{"formula": "GeH3(OMe), 200 °C", "xc": "PySCF (B3LYP, small basis)", "oxide-surface transition-state energy [eV]": 0.77, "reaction energy E_rxn on the oxide substrate [eV]": -0.16, "log (base 10) of the selectivity factor for oxide": 2.24, "log10 of the exposure required for full coverage of the hole, in Pa·s": 10.2}